Cu2ScInO4 (P-3m1), Cu vacancy; r²SCAN with HSE06 band edges; unpaired-spin count for q = 0: 1; unpaired-spin count for q = -1: 0.00
Ba5P2O2 (Ima2), O vacancy, site 4a at 0 0 0.4; r²SCAN+rVV10 with HSE06 band edges; unpaired-spin count for q = +2: 0.00; unpaired-spin count for q = +1: 1; unpaired-spin count for q = 0: 2; unpaired-spin count for q = -1: 1
CuScHfS4 (Imma), hafnium-site niobium (NbHf); r²SCAN with HSE06 band edges; unpaired-spin count for q = +1: 0.00; unpaired-spin count for q = 0: 1
BaSrMgSi2O7 (P21), strontium-site europium (EuSr); r²SCAN with HSE06 band edges; unpaired-spin count for q = +1: 6; unpaired-spin count for q = 0: 7
BaY2Te4 (Pnma), missing barium atom (VBa); r²SCAN+rVV10 with HSE06 band edges (remark: further charges may be stable); unpaired-spin count for q = -1: 1; unpaired-spin count for q = -2: 0.00
YOF (yttrium oxyfluoride) (Pnma), oxygen-site carbon (CO); r²SCAN with HSE06 band edges; unpaired-spin count for q = +4: 0.00; unpaired-spin count for q = +1: 1; unpaired-spin count for q = 0: 0.00; unpaired-spin count for q = -1: 1; unpaired-spin count for q = -2: 0.00
cubic barium yttrium tantalate, antisite barium on the yttrium sublattice (BaY); r²SCAN with HSE06 band edges (remark: further charges may be stable; The perfect crystal gains by a distortion that a defect or a carrier set off in another calculation, so it is probably unstable at 0 K, and these numbers are for the undistorted form); unpaired-spin count for q = +3: 0.00; unpaired-spin count for q = 0: 1; unpaired-spin count for q = -1: 0.00
Sr2RhSbO6 (P21/c), antisite strontium on the rhodium sublattice (SrRh); r²SCAN with HSE06 band edges (remark: further charges may be stable); unpaired-spin count for q = 0: 1; unpaired-spin count for q = -1: 0.00
SrB2S4 (P21/c), native strontium interstitial (Sr_{i}); r²SCAN with HSE06 band edges (remark: further charges may be stable); unpaired-spin count for q = +2: 0.00; unpaired-spin count for q = +1: 1; unpaired-spin count for q = 0: 2
Cd5OS4 (I-4m2), native oxygen interstitial (O_{i}); r²SCAN with HSE06 band edges; unpaired-spin count for q = +1: 1; unpaired-spin count for q = 0: 0.00; unpaired-spin count for q = -1: 1
Ba2ScO3F (I4mm), barium-site lanthanum (LaBa), Wyckoff site 2a, x = 0, y = 0, z = 0.28; r²SCAN with HSE06 band edges (remark: further charges may be stable); unpaired-spin count for q = +1: 0.00; unpaired-spin count for q = 0: 1
AgMg2GaTe4 (I-42m), antisite magnesium on the gallium sublattice (MgGa); r²SCAN+rVV10 with HSE06 band edges; unpaired-spin count for q = 0: 1; unpaired-spin count for q = -1: 0.00
BaGa(BO3)F2 (P63/m), Ga vacancy; r²SCAN with HSE06 band edges; unpaired-spin count for q = +3: 0.00; unpaired-spin count for q = +2: 1; unpaired-spin count for q = +1: 2; unpaired-spin count for q = -1: 2; unpaired-spin count for q = -2: 1; unpaired-spin count for q = -3: 0.00
InF3 (R-3c), interstitial H; r²SCAN with HSE06 band edges; unpaired-spin count for q = +1: 0.00; unpaired-spin count for q = 0: 1; unpaired-spin count for q = -1: 0.00
ordered AlSb0.5As0.5 (I-42d), antisite arsenic on the aluminum sublattice (AsAl); r²SCAN+rVV10 with HSE06 band edges; unpaired-spin count for q = +2: 0.00; unpaired-spin count for q = +1: 1; unpaired-spin count for q = 0: 0.00
chalcopyrite silver thiogallate (I-42d), silver-site europium (EuAg); r²SCAN with HSE06 band edges (remark: further charges may be stable); unpaired-spin count for q = +1: 7